Computed values

Formula & Space group & System & Method & Remark & Result \\
\hline
NiTe (nickel telluride) & - & two-dimensional crystal, 2L, θ = 180°, Te aligned over a deeper Te atom & rVV10 & doubtful & vacuum work function 4.73 eV \\
Sn2SeS & P21/m & - & r²SCAN with spin–orbit coupling & - & spin splitting ΔEVB 0.00 meV; valence-band linear Rashba/Dresselhaus spin-splitting coefficient 0.00 eV Å; SOC-induced conduction-band spin splitting 0.00 meV; coefficient α of the linear-in-k spin splitting in the conduction band 0.00 eV Å \\
MnGeTeO6 & P312 & - & r²SCAN+U and HSE06 & signs depend on the cell's orientation & piezoelectric strain tensor component d14 -1.5 pC/N; piezoelectric strain tensor component d22 -0.1 pC/N \\
SrCaSi (strontium calcium silicide) & Pnma & T = 300 K & r²SCAN & - & lattice component of thermal conductivity (κl) 2.5 W/(m K); κ_lat without phonon-isotope scattering 2.5 W/(m K); lattice thermal conductivity of a polycrystal with 100 nm grains 1.8 W/(m K); phonon thermal diffusivity 1.9 mm²/s; isochoric heat capacity Cv 1.30 MJ/(m³ K); anharmonic phonon line width in % of frequency (heat-capacity-weighted average) 1.7 \\
ScGaO3 & C2/m & - & r²SCAN & - & theoretical energy band gap 4.18 eV \\
Cs2Ba2SrO4 (cesium barium strontium oxide) & C2/m & - & r²SCAN+rVV10 & - & theoretical energy band gap 1.63 eV \\
Pb3BiTe2 & I4/mmm & - & r²SCAN+rVV10 & - & G-modulus 23 GPa; Young's modulus (Y) 59 GPa \\
Cd4As2Br3 & Pa-3 & on the r2SCAN+rVV10 structure & G0W0@r²SCAN & - & theoretical energy band gap 2.13 eV \\
MgZn2P2 & P-3m1 & - & r²SCAN with spin–orbit coupling & The undoped crystal's own electrons and holes change the coefficient by 10 μV/K or more up to 10¹⁸ per cm³ at 900 K, and the second set's often at heavier doping and lower temperature too. Those values hang on the gap, and on giving electrons and holes the same relaxation time. r2SCAN usually makes a gap too narrow. HSE06 gives these bands a gap of 1.22 eV & 600 K thermoelectric power (TEP) without doping -468 μV/K; 900 K thermoelectric power (TEP) without doping -318 μV/K \\
As3PSe4Y8 & R-3m & - & r²SCAN & - & electron occupation of the 4d subshell per yttrium atom 2.0; electron occupation of the 4s subshell per arsenic atom 1.5; occupied As 4s band center relative to the Fermi level -11.50 eV; electron occupation of the 4p subshell per arsenic atom 3.9; occupied As 4p band center relative to the Fermi level -3.35 eV; electron occupation of the 3p subshell per phosphorus atom 4.0 \\
Ba0.5Ca0.5Zr0.25Sn0.75O3/PbTi0.5Zr0.5O3 heterostructure (substrate: PbTi0.5Zr0.5O3(001)) & - & - & a dielectric-dependent hybrid with spin–orbit coupling & - & VBO (Ba0.5Ca0.5Zr0.25Sn0.75O3 − PbTi0.5Zr0.5O3) -1.565 eV; theoretical bandgap of Ba0.5Ca0.5Zr0.25Sn0.75O3 5.193 eV; theoretical bandgap of PbTi0.5Zr0.5O3 3.160 eV \\
PdNi2Ge4 & R-3m & +4.5% biaxial strain in the (0001) plane & r²SCAN+rVV10 & - & atomic volume 16.0 Å³ per atom \\